DFT results

According to r2SCAN+rVV10, Zn<sub>2</sub>AsI (I-42d) has an energy above hull of 3 meV/atom, a cohesive energy of 2.35 eV/atom, a density of 5.16 g/cm³ and a formation energy with spin-orbit coupling of -0.374 eV/atom.
At the DFT (r2SCAN) level, CaIr2O6 (P-31m) shows an energy above hull of 15 meV/atom, a cohesive energy of 5.11 eV/atom, a density of 7.46 g/cm³ and a formation energy with spin-orbit coupling of -1.428 eV/atom.
According to r2SCAN+U+rVV10, MnBrCl (C2/m) has an energy above hull of 2 meV/atom and a density of 3.78 g/cm³.
According to DFT (r2SCAN), KAlP<sub>2</sub>O<sub>7</sub> (P2<sub>1</sub>/c) has an energy above hull of 0.0 meV/atom, a cohesive energy of 5.55 eV/atom and a density of 2.91 g/cm³. When KAlP2O7 (P21/c) is measured, the density is 2.923 g/cm³ (monoclinic, experimental density).
According to r2SCAN+rVV10, C12H10Br2N2Zn (P-1) has an energy above hull of 197 meV/atom, a cohesive energy of 4.94 eV/atom and a density of 2.15 g/cm³.
At the DFT (r2SCAN) level, Ag<sub>3</sub>AlS<sub>3</sub> (P2<sub>1</sub>/c) shows an energy above hull of 41 meV/atom, a cohesive energy of 3.54 eV/atom and a density of 5.19 g/cm³.
According to r2SCAN+rVV10, C<sub>11</sub>H<sub>14</sub>N<sub>2</sub>OS (P-1) has an energy above hull of 134 meV/atom, a cohesive energy of 4.75 eV/atom and a density of 1.41 g/cm³.
According to DFT (r2SCAN), Fr<sub>2</sub>Th(AsO<sub>4</sub>)<sub>2</sub> (I4<sub>1</sub>/amd) has an energy above hull of 0.0 meV/atom, a density of 6.20 g/cm³ and a formation energy with spin-orbit coupling of -2.263 eV/atom.
According to r2SCAN+rVV10, CaAg<sub>2</sub>SiTe<sub>4</sub> (I-42m) has an energy above hull of 83 meV/atom, a cohesive energy of 3.39 eV/atom, a density of 5.10 g/cm³ and a formation energy with spin-orbit coupling of -0.454 eV/atom.
At the r2SCAN+U level, MnCrTi<sub>3</sub>(PO<sub>4</sub>)<sub>6</sub> (P1) shows an energy above hull of 22 meV/atom and a density of 3.09 g/cm³.
At the r2SCAN+U level, NiTiO<sub>3</sub> (P1) shows an energy above hull of 18 meV/atom and a density of 5.07 g/cm³. When NiTiO3 (hexagonal, R-3) is measured, the density is 5 g/cm³ (298 K).
According to r2SCAN+U, Rb<sub>3</sub>LiCo<sub>2</sub>F<sub>9</sub> (P-1) has an energy above hull of 30 meV/atom and a density of 4.47 g/cm³.